At the DFT (PBEsol) level, MgHf₂N₃ (P3̄m1) shows a unit cell volume of 67.08 Å³ and a number of formula units Z of 1.
According to r2SCAN meta-GGA, Ta₅B₆ (Cmmm) has a conventional cell volume of 233.9 Å³, a number of formula units Z of 2 and a volume per atom of 10.63 Å³.
At the PET-OMAD-S (machine-learned potential) level, 21R-carborundum (R3m) shows a unit-cell volume (hexagonal axes, Z = 21) of 434.6 Å³.
According to DFT (PBE), BaPbSn₂O₆ (Amm2) has a unit cell volume of 296.8 Å³ and a number of atoms in the cell of 20.
According to r2SCAN meta-GGA, LiScO₂ (lithium scandium oxide) (I4₁/amd) has a volume of the conventional unit cell of 161.9 Å³ and a number of formula units Z of 4.
At the r2SCAN meta-GGA level, Sc5PdAg4 (P4/mmm) shows a unit-cell volume (Z = 1) of 195.0 Å³ and a volume per atom of 19.50 Å³.
According to r2SCAN+rVV10, Cs₂CdSnF₆ (Fm3̄m) has a cell volume of 766.8 Å³ and a number of formula units Z of 4.
At the DFT (PBEsol) level, In4BPSb4 (R3m) shows a unit cell volume (hexagonal axes, Z = 3) of 878.0 Å³.